Calculated properties

orthorhombic ZnSiN2 [Pna21], (001) in-plane biaxial strain of -1% by r2SCAN+D3(BJ) -> lowest optical phonon at the zone centre (negative if imaginary) 147.6 cm⁻¹, mean electronic relative permittivity 4.764, long-wavelength refractive index (mean over directions) 2.183; vs experiment: ZnSiN2 (Pna21): refractive index 2.205 (film, at 676.4 nm, along c, TE max guided mode, assumed to be n_z)